First-principles data

Formula, Symmetry, Functional, Result
Al₄SbAs₃, P4̄3m, PET-OMat-S (machine-learned potential), volume of the unit cell (8 atoms) 201.2 Å³
TiMg, R3̄m, LDA, volume of the unit cell (hexagonal axes) 106.8 Å³; number of atoms in the cell 6
MoCoP4, P21212, r2SCAN+rVV10, volume of the unit cell 170.3 Å³; number of formula units Z 2
CdZnSiO₄, P2/m, MACE-MPA-0 (machine-learned potential), volume of the unit cell (14 atoms) 145.2 Å³; volume per atom 10.37 Å³